Simulation summary

We ran r2SCAN+D4 on HgCN2 (mercury(II) cyanamide) (P21/c) and found that its lowest optical phonon frequency is 32 1/cm, its maximum phonon frequency ω_max at Γ (with NAC) is 2213 1/cm, its total bandwidth of hyperbolic dispersion is 307 1/cm and its ω_min of the polar optical modes is 54 1/cm.
We ran r2SCAN+rVV10 on NaAlSe2 (I4/mcm) and found that its lowest optical phonon frequency is 75 1/cm, its maximum phonon frequency ω_max at Γ (with NAC) is 413 1/cm and its vibrational frequency of sodium moving in phase with its own copies is 117 1/cm.
When V3H (C2/m) is calculated with r2SCAN, the lowest optical phonon frequency is 157 1/cm, the highest Γ-point phonon frequency without LO–TO splitting is 1705 1/cm and the vibrational frequency of hydrogen moving in phase with its own copies is 1469 1/cm.
We ran r2SCAN+rVV10 on Sr3Nd2Al2O9 (I4/mmm) and found that its lowest optical phonon frequency is 74 1/cm, its ω_min of the polar optical modes is 79 1/cm and its negative-permittivity bandwidth in the 30–330 cm⁻¹ range is 37 1/cm.
We ran r2SCAN+rVV10 on ZrNI (zirconium nitride iodide) (Ama2) and found that its lowest optical phonon frequency is -27 1/cm and its maximum phonon frequency ω_max at Γ (with NAC) is 665 1/cm.
We ran r2SCAN+rVV10 on SrCaNF (R3m) and found that its lowest optical phonon frequency is 141 1/cm, its maximum phonon frequency ω_max at Γ (with NAC) is 526 1/cm and its total bandwidth of hyperbolic dispersion is 297 1/cm.
When hexagonal β-copper thiocyanate is calculated with r2SCAN+rVV10, the lowest optical phonon frequency is 23 1/cm, the maximum phonon frequency ω_max at Γ (with NAC) is 2206 1/cm, the total bandwidth of hyperbolic dispersion is 27 1/cm and the ω_min of the polar optical modes is 121 1/cm.
We ran r2SCAN+rVV10 on TaO2(ClO2) (C2) and found that its lowest optical phonon frequency is 36 1/cm, its total bandwidth of hyperbolic dispersion is 699 1/cm and its ω_min of the polar optical modes is 36 1/cm.
We ran r2SCAN+rVV10 on KNaSe3 (Cmc21) and found that its lowest optical phonon frequency is 46 1/cm, its maximum phonon frequency ω_max at Γ (with NAC) is 258 1/cm and its total bandwidth of hyperbolic dispersion is 99 1/cm.
When BaY2Se4 (Pnma) is calculated with r2SCAN+rVV10, the lowest optical phonon frequency is 40 1/cm and the maximum phonon frequency ω_max at Γ (with NAC) is 247 1/cm.